DFT results

When a dilute Cu dopant in Ti3O (P-31c) is calculated with DFT (r2SCAN) (remark: it replaces Ti; with a chemical potential of -0.14 eV for the replaced atom), the dissolution energy from the elemental solute is 1.48 eV.
When Sr4HfZr3O12 (P-1) is calculated with DFT (r2SCAN), the clamped-ion dielectric permittivity ε(∞) is 4.20, the ionic contribution to the dielectric constant is 29.7, the refraction index is 2.05, the birefringence Δn is 0.009, the normal-incidence reflectance below the band gap is 0.119 and the electronic polarizability α_e is 34.1 Å³ per formula unit.
We ran hybrid DFT (HSE06) on Ca2PdAu (Fm-3m) ((110) plane strained biaxially by +1%, remaining dimensions unchanged) and found that its lowest zone-centre optic mode frequency (negative when imaginary) is 42.36 cm-1.
We ran DFT (r2SCAN) on Al5As3S3 (Pmm2) and found that its enthalpy of formation is -0.88 eV per atom.
We ran r²SCAN with HSE06 band edges on interstitial Hf in Sr2Hf3O8 (C2/m) (in the growth that favours it most) and found that its defect formation energy ΔH_D,q (q = +4, E_F = E_V) is -13.82 eV, its defect formation energy ΔH_D,q (q = +3, E_F = E_V) is -9.71 eV, its defect formation energy ΔH_D,q (q = +1, E_F = E_V) is 0.05 eV, its defect formation energy ΔH_D,q (q = 0, E_F = E_V) is 5.16 eV, its defect formation energy ΔH_D,q (q = -1, E_F = E_V) is 10.30 eV and its defect formation energy ΔH_D,q (q = -2, E_F = E_V) is 16.98 eV.
When the point defect V_O in UO3 (Pm-3m) (host decomposition products as atomic reservoirs) is calculated with r²SCAN with HSE06 band edges (remark: further charges may be stable; The perfect crystal gains by a distortion that a defect or a carrier set off in another calculation, so it is probably unstable at 0 K, and these numbers are for the undistorted form), the formation energy ΔE_f with the Fermi level at the center of the bandgap is 1.33 eV.
When interstitial N in Ga7BN8 (Cm) is calculated with hybrid DFT (HSE06) (remark: further charges may be stable), the zero-phonon line energy E_ZPL for capture of an electron by the defect with charge +1 is 2.26 eV, the relaxation energy for electron capture in charge state +1 is 0.92 eV, the average vibrational quantum for electron capture by a centre of charge +1 is 94 meV, the lower bound on the Huang–Rhys factor S for electron capture in charge state +1 is 9.8, the classical activation energy for non-radiative electron capture by a centre of charge +1 is 0.48 eV and the vertical emission energy for radiative electron capture by the +1 state is 1.33 eV.
When the Ge_Ga-O_i complex in β-Ga2O3 is calculated with PBE0, the association energy for (Ge_Ga–O_i) (q = +2) formed from Ge_Ga (q = +1) + O_i (q = +1) (energy released on pairing) is -0.61 eV, the association energy for (Ge_Ga–O_i) (q = +1) formed from Ge_Ga (q = +1) + O_i (q = 0) (energy released on pairing) is -0.02 eV and the association energy for (Ge_Ga–O_i) (q = -1) formed from Ge_Ga (q = +1) + O_i (q = -2) (energy released on pairing) is 1.21 eV.